* Na2MnBr6 [P21/c]: r2SCAN+U+rVV10 300 K effective density of valence-band states NV 1.1e+20 cm⁻³, energy offset ΔE to the next same-spin valence band 0.00 eV, splitting between the highest spin-up and highest spin-down valence states 0.09 eV
* CuNbO₃F(001) slab [P1̄], outermost layer O, subsurface F, from the bulk band edges: r2SCAN meta-GGA surface ionisation energy 8.3 eV